crystal, space group, theory, result
Ba₂N₁₅Rb, "P2/c, No. 13", r²SCAN, elastic constant (C11) 51.2 GPa; elastic constant (C12) 21.0 GPa; elastic constant (C13) 19.1 GPa; elastic constant (C22) 60.6 GPa; elastic constant (C23) 22.7 GPa; elastic constant (C33) 61.0 GPa
CdEr₂Ge₂, "P4/mbm, No. 127", r²SCAN, elastic constant (C11) 128 GPa; elastic constant (C12) 59.3 GPa; elastic constant (C13) 61.4 GPa; elastic constant (C33) 143 GPa; elastic constant (C44) 77.1 GPa; elastic constant (C66) 61.7 GPa
La4GeTe3, Cmmm, r2SCAN+rVV10, elastic constant (C11) 99.3 GPa; elastic constant (C12) 16.2 GPa; elastic constant (C13) 61.7 GPa; elastic constant (C22) 146 GPa; elastic constant (C23) 15.2 GPa; elastic constant (C33) 102 GPa
Ca5As2OS, Cmc21, r²SCAN, elastic constant (C11) 103 GPa; elastic constant (C12) 34.3 GPa; elastic constant (C13) 27.4 GPa; elastic constant (C22) 65.8 GPa; elastic constant (C23) 29.5 GPa; elastic constant (C33) 50.8 GPa
CoF₁₂Sb₂, "P1̄, No. 2", r2SCAN+U+rVV10, elastic constant (C24) 1.3 GPa; elastic constant (C25) -0.3 GPa; elastic constant (C26) 0.3 GPa; elastic constant (C34) 0.1 GPa; elastic constant (C35) -2.7 GPa; elastic constant (C36) 1.5 GPa
Mg3Rh3As, R-3m, r²SCAN, elastic constant (C11) 218 GPa; elastic constant (C12) 95.6 GPa; elastic constant (C13) 76.4 GPa; elastic constant (C33) 183 GPa; elastic constant (C44) 51.9 GPa; elastic constant (C14) 5.4 GPa
schmitterite (UTeO5), Pbcm, r2SCAN+rVV10, elastic constant (C11) 49.7 GPa; elastic constant (C12) 17.0 GPa; elastic constant (C13) 15.3 GPa; elastic constant (C22) 68.0 GPa; elastic constant (C23) 54.9 GPa; elastic constant (C33) 181 GPa
InRh₆Sc₅, "Cmmm, No. 65", r²SCAN, elastic constant (C44) 66.0 GPa; elastic constant (C55) 65.4 GPa; elastic constant (C66) 70.6 GPa